First-principles data

wolframite-type MoMnO4 was studied in DFT (PBEsol), where its volume of the unit cell equals 130.8 Å³ and its number of formula units Z equals 2.
MoCoGaC [P-3m1] was studied in PET-OMat-S (machine-learned potential), where its volume of the unit cell (8 atoms) equals 96.08 Å³ and its volume per atom equals 12.01 Å³.
orthorhombic Cu5Mn [#65] was studied in DFT (PBEsol), where its volume of the unit cell equals 140.3 Å³ and its number of atoms in the cell equals 12.
orthorhombic InBAl2P4 [#25] was studied in GFN1-xTB (tight binding), where its volume of the unit cell equals 158.9 Å³, its number of atoms in the cell equals 8 and its volume per atom equals 19.87 Å³.
monoclinic Bi2Mg2Sr [#12] was studied in DFT (r2SCAN), where its volume of the unit cell equals 320.5 Å³ and its number of atoms in the cell equals 10.
triclinic TiHfSi2O8 [#1] was studied in PET-OMat-S (machine-learned potential), where its volume of the unit cell equals 236.2 Å³, its number of formula units Z equals 1 and its volume per atom equals 19.69 Å³.
orthorhombic IrMg4Ca [#51] was studied in DFT (r2SCAN), where its volume of the unit cell (Z = 2) equals 277.1 Å³.
Heusler Ga2IrLi was studied in DFT (LDA), where its volume of the unit cell (Z = 4) equals 211.4 Å³.
Within DFT (r2SCAN), tetragonal W7Ca8TeO32 [#81] is found to have a volume of the unit cell of 624.0 Å³ and a number of atoms in the cell of 48.
tetragonal InTlSe2 was studied in r²SCAN+rVV10, where its volume of the unit cell (Z = 4) equals 445.6 Å³.
Ta2W [C2/m] was studied in DFT (r2SCAN), where its volume of the unit cell equals 206.8 Å³ and its number of atoms in the cell equals 12.
T1-phase NaNbO3 [Cmcm] was studied in DFT (PBEsol), where its volume of the unit cell (Z = 8) equals 470.8 Å³.
Within DFT (PBEsol), orthorhombic PbTe [#63] is found to have a volume of the unit cell of 271.7 Å³, a number of formula units Z of 4 and a volume per atom of 33.97 Å³.
rhombohedral Al3GaPSb3 [#160] was studied in HSE12s, where its volume of the unit cell (hexagonal axes) equals 647.7 Å³ and its number of atoms in the cell equals 24.
cubic AgFe3 [#221] was studied in DFT (PBEsol), where its volume of the unit cell equals 50.33 Å³ and its number of atoms in the cell equals 4.
α-ThSi2-type LaSi2 [#141] was studied in PET-MAD-S 1.6 (machine-learned potential), where its volume of the unit cell (Z = 4) equals 258.2 Å³.